First-principles data

Crystal, Symmetry, Theory, Remark, Result
spinel MgGa2O4, No. 227, MACE-MPA-0+D3(BJ) (machine-learned potential), -, volume of the unit cell (56 atoms) 590.1 Å³
barium yttrium oxide BaYO2, No. 194, r²SCAN+rVV10, -, volume of the unit cell (Z = 2) 137.0 Å³
NaSrHfNbO6, No. 129, PBEsol, -, volume of the unit cell (20 atoms) 261.3 Å³
aluminum bromide Al4Br7, No. 166, r2SCAN, -, "volume of the unit cell (hexagonal axes, 66 atoms) 2122 Å³"
Sc2GeS, No. 166, PBEsol, -, volume of the unit cell (hexagonal axes) 223.8 Å³; number of formula units Z 3
titanium tantalum oxide Ti3TaO8, No. 10, MACE-MPA-0 (machine-learned potential), -, volume of the unit cell (Z = 1) 133.7 Å³; volume per atom 11.14 Å³
intermetallic PaAl2, No. 141, r2SCAN, -, volume of the unit cell 469.2 Å³; number of atoms in the cell 24
ReCN, No. 164, r2SCAN, -, volume of the unit cell 56.40 Å³; number of atoms in the cell 6; volume per atom 9.400 Å³
intermetallic SrCu2Sn2, No. 12, WC, -, volume of the unit cell (Z = 2) 220.1 Å³
LaPd2Ga, P63/mmc, MACE-MPA-0 (machine-learned potential), -, volume of the unit cell (Z = 2) 168.6 Å³
rhenium aluminum silicide ReAlSi, No. 141, r2SCAN, -, volume of the unit cell 322.8 Å³; number of atoms in the cell 24; volume per atom 13.45 Å³
Ti2CN, No. 123, PBEsol, -, volume of the unit cell (4 atoms) 38.33 Å³; volume per atom 9.582 Å³
potassium barium tantalum oxide KBa2Ta3O10, No. 38, r²SCAN+rVV10, -, volume of the unit cell (Z = 2) 480.6 Å³
RbPaOS2, No. 11, r²SCAN+rVV10, -, volume of the unit cell (Z = 2) 271.3 Å³
zirconium nitride Zr16N17, No. 166, r2SCAN, -, "volume of the unit cell (hexagonal axes, 99 atoms) 1235 Å³"
Zn3Mg3Se5Te, No. 156, PBEsol, -, volume of the unit cell 302.1 Å³; number of formula units Z 1
TaSnS4, C2/m, rVV10, -, volume of the unit cell (Z = 4) 544.3 Å³
B20 CoSi, -, PBEsol, -, volume of the unit cell 84.28 Å³; number of atoms in the cell 8
gold aluminum oxide AuAlO2, No. 122, N12, -, volume of the unit cell 202.4 Å³; number of formula units Z 4
Rb2Mn5Te6, Cm, PBE, -, volume of the unit cell 886.1 Å³; number of formula units Z 2; volume per atom 34.08 Å³
gallium tin telluride Ga2SnTe4, No. 12, r2SCAN, doubtful: this method may have relaxed the cell to another structure than the given one, volume of the unit cell (Z = 2) 472.2 Å³; volume per atom 33.73 Å³
HgInPSe, No. 160, r2SCAN, -, volume of the unit cell (hexagonal axes) 328.6 Å³; number of atoms in the cell 12
intermetallic TiNb2Cu12, No. 87, PBEsol, -, volume of the unit cell 374.7 Å³; number of formula units Z 2
HgMg5S4Te2, No. 146, HSE06, -, volume of the unit cell (hexagonal axes) 953.3 Å³; number of atoms in the cell 36; volume per atom 26.48 Å³
Al2TaNbSe8, Immm, PBEsol, -, volume of the unit cell 542.9 Å³; number of atoms in the cell 24; volume per atom 22.62 Å³
B6AsP2Sb3, P31m, PBEsol, -, volume of the unit cell 179.4 Å³; number of atoms in the cell 12
molybdenum cadmium sulfide MoCd4S2, No. 156, r²SCAN+rVV10, -, volume of the unit cell 140.6 Å³; number of formula units Z 1; volume per atom 20.09 Å³
vanadium oxide V3O5, No. 13, r²SCANh, -, volume of the unit cell 326.1 Å³; number of atoms in the cell 32; volume per atom 10.19 Å³
LiPF, No. 164, r²SCAN+rVV10, -, volume of the unit cell (6 atoms) 82.98 Å³; volume per atom 13.83 Å³
Cd4MnTeSe4, No. 82, r²SCAN+rVV10, -, volume of the unit cell 575.0 Å³; number of formula units Z 2
Cd2Hg6S5Te3, P3m1, PET-MAD-S 1.6 (machine-learned potential), -, volume of the unit cell 468.4 Å³; number of atoms in the cell 16
CuSn, Pm-3m, r2SCAN, -, volume of the unit cell 36.74 Å³; number of atoms in the cell 2; volume per atom 18.37 Å³